Computed values

## 4H-SiC in P63mc, B on Si's site next to interstitial C
DFT-HSE06 results
(+/0) level relative to the valence band maximum: 1.80 eV
(+/0) level's depth below the conduction band minimum: 1.34 eV
(0/−) level relative to the valence band maximum: 2.69 eV
(0/−) level's depth below the conduction band minimum: 0.45 eV

## InSiS3 in C2/m, S-site O (OS), on the 4i (0.31, 0, 0.11) site
r²SCAN+rVV10 with HSE06 band edges results
remark: further charges may be stable
(2+/0) level relative to the valence band maximum: 0.52 eV
(2+/0) level's depth below the conduction band minimum: 1.77 eV

## Be2ZnSe3 in Cc, Be-site Li (LiBe), position 4a, x/a = 0.0, y/b = 0.25, z/c = 0.5
DFT-HSE06 results
(0/−) level relative to the valence band maximum: 0.10 eV
(0/−) level's depth below the conduction band minimum: 3.43 eV

## BaMgF4 in Cmc21, F vacancy, site 4a at 0 0.48 0.35
DD-RSH-CAM results
(+/0) level relative to the valence band maximum: 10.53 eV
(+/0) level's depth below the conduction band minimum: 2.70 eV
(0/−) level relative to the valence band maximum: 10.74 eV
(0/−) level's depth below the conduction band minimum: 2.48 eV

## HgMgSe2 in P-4m2, vacant Mg site (VMg)
DFT-HSE06 results
remark: further charges may be stable
(4+/2+) level relative to the valence band maximum: 0.05 eV
(4+/2+) level's depth below the conduction band minimum: 1.46 eV
(2+/0) level relative to the valence band maximum: 0.60 eV
(2+/0) level's depth below the conduction band minimum: 0.91 eV
(0/2−) level relative to the valence band maximum: 0.92 eV
(0/2−) level's depth below the conduction band minimum: 0.59 eV

## HfMg2O4 in C2/m, Hf self-interstitial (Hf(i))
DFT-HSE06 results
(4+/3+) level relative to the valence band maximum: 3.76 eV
(4+/3+) level's depth below the conduction band minimum: 1.72 eV
(3+/2+) level relative to the valence band maximum: 4.59 eV
(3+/2+) level's depth below the conduction band minimum: 0.89 eV

## CsSmSiS4 in P212121, Mg on Sm's site
DFT-HSE06 results
remark: 4f levels left out
(+/−) level relative to the valence band maximum: 1.23 eV
(+/−) level's depth below the conduction band minimum: 2.59 eV

## ZrSi2O6 in C2/c, vacant Zr site (VZr)
r²SCAN with HSE06 band edges results
remark: further charges may be stable
(−/2−) level relative to the valence band maximum: 2.83 eV
(−/2−) level's depth below the conduction band minimum: 3.96 eV
(2−/3−) level relative to the valence band maximum: 3.57 eV
(2−/3−) level's depth below the conduction band minimum: 3.22 eV
(3−/4−) level relative to the valence band maximum: 4.07 eV
(3−/4−) level's depth below the conduction band minimum: 2.72 eV

## RuAsTe in P21/c, F on Te's site
DFT-HSE06 results
(+/0) level relative to the valence band maximum: 1.11 eV
(+/0) level's depth below the conduction band minimum: 0.53 eV

## Sn4Zn3BaO12 in Im-3, Sn-site Cr (CrSn)
r²SCAN with HSE06 band edges results
(2+/+) level relative to the valence band maximum: 1.17 eV
(2+/+) level's depth below the conduction band minimum: 1.79 eV
(+/0) level relative to the valence band maximum: 1.42 eV
(+/0) level's depth below the conduction band minimum: 1.54 eV
(0/−) level relative to the valence band maximum: 2.05 eV
(0/−) level's depth below the conduction band minimum: 0.90 eV

## AlZn2O2N in Cmc2_1, vacant Al site (VAl)
r²SCAN with HSE06 band edges results
remark: further charges may be stable
(+/−) level relative to the valence band maximum: 1.79 eV
(+/−) level's depth below the conduction band minimum: 1.52 eV
(−/2−) level relative to the valence band maximum: 3.03 eV
(−/2−) level's depth below the conduction band minimum: 0.28 eV

## amorphous Ta2O5, interstitial C, mean over sites
DFT-r2SCAN results
remark: the same calculation in HSE06 failed its lab check; a learned potential made the glass
(4+/3+) level relative to the valence band maximum: 3.19 eV
(3+/2+) level relative to the valence band maximum: 1.22 eV
(2+/+) level relative to the valence band maximum: 3.13 eV
(+/0) level relative to the valence band maximum: 2.93 eV
(0/−) level relative to the valence band maximum: 3.00 eV
(−/2−) level relative to the valence band maximum: 3.00 eV

## Zn8Se7S in F-43m, vacant S site (VS)
DFT-HSE06 results
(2+/0) level relative to the valence band maximum: 1.49 eV
(2+/0) level's depth below the conduction band minimum: 0.97 eV

## MgCd4Te5 in R3m, Li on Mg's site
DFT-HSE06 results
(+/0) level relative to the valence band maximum: 0.07 eV
(+/0) level's depth below the conduction band minimum: 1.72 eV
(0/−) level relative to the valence band maximum: 0.09 eV
(0/−) level's depth below the conduction band minimum: 1.69 eV

## W2O11P2 in Pnma, W-site Ta (TaW), direct coordinates 0.2 0.25 0.6, Wyckoff symbol 4c
DFT-HSE06 results
(2+/+) level relative to the valence band maximum: 1.08 eV
(2+/+) level's depth below the conduction band minimum: 2.88 eV
(+/0) level relative to the valence band maximum: 1.37 eV
(+/0) level's depth below the conduction band minimum: 2.58 eV
(0/−) level relative to the valence band maximum: 1.73 eV
(0/−) level's depth below the conduction band minimum: 2.23 eV

## TiMgCu2S4 in I-42m, Cu-site Zn (ZnCu)
r²SCAN with HSE06 band edges results
remark: further charges may be stable
(+/0) level relative to the valence band maximum: 1.63 eV
(+/0) level's depth below the conduction band minimum: 0.32 eV

## β-Ga2O3 in C2/m, Be on Ga's site next to N on O's site
PBE0 results
remark: Be_Ga–N_O(+2) has rearranged away from the named sites; the host may rearrange around Be_Ga–N_O(+2); Be_Ga–N_O(+1) is lower with its parts further apart
(2+/+) level relative to the valence band maximum: 2.00 eV

## Si2N2O in Cmc21, F on O's site next to a vacancy of N
DFT-r2SCAN results
remark: F_O–v_N can rearrange into a lower defect
(−/2−) level relative to the valence band maximum: 4.31 eV

## amorphous Si42.86N57.14 (at.%), B at an interstitial site (B(i)), site-averaged
DFT-r2SCAN results
remark: the same calculation in HSE06 failed its lab check in oxides; a learned potential made the glass
(3+/2+) level relative to the valence band maximum: 0.48 eV
(2+/+) level relative to the valence band maximum: -0.08 eV
(3+/+) level relative to the valence band maximum: 0.20 eV

## ZrMg4N4 in P-1, Zr-site Co (CoZr)
r²SCAN with HSE06 band edges results
(3+/2+) level relative to the valence band maximum: 0.03 eV
(3+/2+) level's depth below the conduction band minimum: 2.38 eV
(2+/+) level relative to the valence band maximum: 0.45 eV
(2+/+) level's depth below the conduction band minimum: 1.96 eV
(+/0) level relative to the valence band maximum: 1.11 eV
(+/0) level's depth below the conduction band minimum: 1.30 eV

## In6TeO12 in R-3, vacant Te site (VTe)
DFT-HSE06 results
remark: further charges may be stable
(4+/3+) level relative to the valence band maximum: 1.12 eV
(4+/3+) level's depth below the conduction band minimum: 1.75 eV
(3+/0) level relative to the valence band maximum: 1.81 eV
(3+/0) level's depth below the conduction band minimum: 1.06 eV
(0/−) level relative to the valence band maximum: 2.07 eV
(0/−) level's depth below the conduction band minimum: 0.80 eV

## SiAs4Se8 in F-43m, Se self-interstitial (Se(i))
r²SCAN+rVV10 with HSE06 band edges results
(2+/0) level relative to the valence band maximum: 0.42 eV
(2+/0) level's depth below the conduction band minimum: 0.61 eV

## InBr3 in R-3, Br-site Se (SeBr)
DFT-HSE06 results
(3+/+) level relative to the valence band maximum: 0.67 eV
(3+/+) level's depth below the conduction band minimum: 3.14 eV
(+/0) level relative to the valence band maximum: 1.46 eV
(+/0) level's depth below the conduction band minimum: 2.34 eV
(0/−) level relative to the valence band maximum: 2.07 eV
(0/−) level's depth below the conduction band minimum: 1.73 eV

## wurtzite GaN in P6_3mc, Zn–Li complex (ZnGa–LiGa)
DFT-HSE06 results
(−/2−) level relative to the valence band maximum: 1.03 eV
(−/2−) level's depth below the conduction band minimum: 2.17 eV
(2−/3−) level relative to the valence band maximum: 2.01 eV
(2−/3−) level's depth below the conduction band minimum: 1.19 eV